Simulation summary

Within DFT-PBEsol, the (1 0 0) surface of tetragonal U2SbN2 [I4/mmm] (7.6-Å-thick slab) is found to have a work function of 3.61 eV.
Within r2SCAN+rVV10 and r2SCAN, orthorhombic TiGeSe4 [Cmc2_1] is found to have an elastic constant (C44) of 17.5 GPa, an elastic constant (C55) of 29.1 GPa and an elastic constant (C66) of 15.6 GPa.
orthorhombic calcium zinc aluminum oxide Ca3ZnAl4O10 [Pca2_1] was studied in DFT-HSE06, where its electronic permittivity equals 2.84, its refractive index equals 1.68, its birefringence equals 0.007, its reflectance below the gap equals 0.065 and its electronic polarisability equals 20.8 Å³ per formula unit.
tetragonal gold tin antimonide Au4SnSb [P4mm] was studied in DFT-r2SCAN (remark: doubtful: it relaxed to a cell whose proportions differ from the given one's by over 8%), where its lowest optical phonon at the zone centre (negative if imaginary) equals 26.74 cm⁻¹.
Within r2SCAN+rVV10, monoclinic C7H11NO3S [Cc] is found to have a bulk modulus of 15 GPa.
tetragonal manganese gallium germanide MnGaGe [P4/nmm] was studied in rSCAN (remark: doubtful), where its volume equals 15.1 Å³ per atom.
CuZn2AlTe4 [I-42m] was studied in r2SCAN+rVV10, where its bulk over shear modulus equals 2.12, its longitudinal sound speed equals 4.05 km/s, its transverse sound speed equals 2.18 km/s, its mean sound speed equals 2.43 km/s, its Debye temperature equals 240 K and its minimum lattice thermal conductivity equals 0.51 W/(m K).
Pb8S3SeTe4 [R-3m] was studied in DFT-PBEsol, where its hole mass (harmonic mean over directions) equals 0.106 m_e, its shear modulus (Hill average) equals 28.84 GPa, its Young's modulus (Hill average) equals 72.78 GPa, its elastic constant C11 equals 88.09 GPa and its elastic constant C12 equals 26.36 GPa.
monoclinic C6H4ClNO3 [P2_1/c] was studied in DFT-r2SCAN, where its r2SCAN gap without the coupling equals 3.06 eV.
triclinic C16H10N2O3 [P-1] was studied in r2SCAN+rVV10, where its mean Bader charge (C) equals 0.26 e, its mean Bader charge (H) equals 0.09 e, its mean Bader charge (O) equals -1.19 e and its mean Bader charge (N) equals -0.79 e.
trigonal silver cobalt manganese chloride AgCoMnCl6 [P-31c] was studied in r2SCAN+U, where its mean Bader charge (Ag) equals 0.79 e, its mean Bader charge (Co) equals 1.28 e, its mean Bader charge (Mn) equals 1.54 e and its mean Bader charge (Cl) equals -0.60 e.
Within r2SCAN+rVV10, rhombohedral calcium zirconium tin nitride Ca2ZrSnN4 [R-3m] is found to have a density of 5.50 g/cm³, an energy above competing phases of 0 meV/atom and a cohesive energy of 5.40 eV/atom.
rhombohedral ordered Ta1.5Nb1.5Te [R-3] (2/2 superlattice) was studied in DFT-HSE06, where its calculated band gap equals 0.00 eV.
orthorhombic strontium aluminum tantalum oxide Sr4AlTaO8 [Cmmm] was studied in r2SCAN shifted to the HSE06 gap, where its onset of direct absorption at 1 per μm equals 5.28 eV, its calculated onset above band gap equals 0.32 eV, its onset of direct absorption at 10 per μm equals 5.47 eV, its direct absorption at 589 nm equals 0.00 per μm and its efficiency of an ideal solar cell 0.5 μm thick by direct absorption equals 0.0 %.
Electrons as charge carriers in monoclinic titanium tin oxide Ti9SnO20 [C2/m] was studied in HSE06 + SOC, where its highest power factor over relaxation time (300 K) equals 25 ×10¹⁰ W/(m K² s), its highest power factor over relaxation time (600 K) equals 40 ×10¹⁰ W/(m K² s) and its highest power factor over relaxation time (900 K) equals 45 ×10¹⁰ W/(m K² s).
Within DFT-HSE06, Ni_{Al} in tetragonal intermetallic Pt2CuAl [P4/mmm] (1 in every 8 substituted) is found to have a substitution energy of 2.90 eV.
tetragonal magnesium cadmium zinc telluride Mg2CdZnTe4 [I-42m] was studied in DFT-HSE06, where its calculated smallest direct gap equals 2.406 eV, its hole mass (harmonic mean over directions) equals 0.324 m_e, its shear modulus (Hill average) equals 15.80 GPa, its Young's modulus (Hill average) equals 41.88 GPa, its elastic constant C11 equals 53.41 GPa and its elastic constant C12 equals 33.59 GPa.
cubic intermetallic Nb6FeIn [Pm-3] was studied in r2SCAN + SOC, where its orbital moments (spins along a, Fe) equals 0.050 μB.
Within r2SCAN+U, triclinic Dy2CoS2O14Te2 [P-1] is found to have a field gradient Vzz (Co) of 10.4 ×10²¹ V/m², a field gradient's asymmetry (Co) of 0.39, a quadrupole coupling size (Co) of 106 MHz, a highest NQR line (Co) of 22.4 MHz, a field gradient Vzz (Te) of -49.2 ×10²¹ V/m² and a field gradient's asymmetry (Te) of 0.12.
The (1 1 1) surface of triclinic Ga3MoN20O56 [P1] was studied in r2SCAN+rVV10 (remark: perhaps lowered by a distortion), where its surface energy equals 0.17 J/m².
trigonal magnesium cadmium zinc telluride MgCd2Zn5Te8 [P3m1] was studied in PET-OMat-S+D3(BJ) (machine-learned potential), where its lowest optical phonon at the zone centre (negative if imaginary) equals 15.56 cm⁻¹, its mean lattice thermal conductivity at 300 K equals 3.130 W/(m K), its lattice thermal conductivity across the c axis at 300 K equals 3.604 W/(m K), its lattice thermal conductivity along the c axis at 300 K equals 2.183 W/(m K) and its mean lattice thermal conductivity at 300 K with a single isotope of each element equals 3.195 W/(m K).
Within r2SCAN+rVV10, tetragonal AlInP2 (100) [zincblende (110)] with a δ-NbN (100) overlayer is found to have a shortest distance across of 1.89 Å and an interface dipole of -1.48 eV.
amorphous Ge25Si22Se53 was studied in r2SCAN+rVV10 (remark: a learned potential made the glass; this method failed its lab check; its conductivities tend to be low), where its Allen-Feldman thermal conductivity (100 K) equals 0.160 W/(m K), its Allen-Feldman thermal conductivity (150 K) equals 0.173 W/(m K), its Allen-Feldman thermal conductivity (200 K) equals 0.180 W/(m K), its Allen-Feldman thermal conductivity (250 K) equals 0.183 W/(m K), its Allen-Feldman thermal conductivity (400 K) equals 0.188 W/(m K) and its Allen-Feldman thermal conductivity (500 K) equals 0.189 W/(m K).
trigonal rubidium thallium manganese bromide Rb3TlMn2Br8 [P-3m1] was studied in DFT-HSE06, where its sizes of the largest moments within atomic spheres (Mn) equals 4.37 μB.
Within AMSET without the carriers' screening of phonons (r2SCAN's bands fitted to HSE06's, with spin-orbit coupling), rocksalt BaPo is found to have a mobility of holes at 600 K by AMSET of 15 cm²/(V s), a peak power factor with holes at 600 K by AMSET of 4.9 μW/(cm K²), a Seebeck coefficient with 10¹⁹ holes per cm³ at 600 K by AMSET of 329 μV/K, a peak figure of merit with holes at 600 K for an assumed lattice of 0.24, a mobility of holes at 600 K by AMSET along the second-best axis of 15 cm²/(V s) and a rate at which polar phonons scatter holes in the pure crystal at 600 K of 272.3 per ps.
Within r2SCAN with HSE06 band edges, Mg on Al's site in ScAlTeO6 [P-31c] (remark: further charges may be stable) is found to have an emission width at 300 K (electron capture at charge 0) of 0.70 eV.
non-crystalline 36.1Al2O3–63.9SiO2 (mol%) was studied in r2SCAN+rVV10 (remark: a learned potential made the glass), where its density equals 2.658 g/cm³, its Young's modulus equals 96.414 GPa, its mean coordination of the cations equals 4.189, its mean bond length equals 1.719 Å and its formation energy equals -3.051 eV/atom.
C_{N} in chalcopyrite BeSiN2 (growth conditions giving the lowest defect formation energy) was studied in r2SCAN with HSE06 band edges, where its formation energy with Fermi level at valence band top (charge +3) equals 1.15 eV, its formation energy with Fermi level at valence band top (charge +2) equals 1.17 eV, its formation energy with Fermi level at valence band top (charge +1) equals 1.57 eV, its formation energy with Fermi level at valence band top (charge 0) equals 2.55 eV and its formation energy with Fermi level at valence band top (charge -1) equals 4.86 eV.
orthorhombic intermetallic LaCu [Cmcm] was studied in DFT-r2SCAN, where its lowest optical phonon at the zone centre (negative if imaginary) equals 72.14 cm⁻¹.
B20 MnSi was studied in r2SCAN + SOC, where its orbital moments (spins along a, Mn) equals 0.020 μB.
orthorhombic PuO2Cl2 [Pnma] was studied in r2SCAN+U, where its nearest neighbours (Pu–O) equals 1.71 Å and its nearest neighbours (Pu–Cl) equals 2.74 Å.
Within DFT-r2SCAN, Ca3AgIn2 [Cmmm] is found to have a reflectance (450 nm) of 51 %, a reflectance (550 nm) of 52 %, a reflectance (633 nm) of 60 % and a reflectance (650 nm) of 62 %.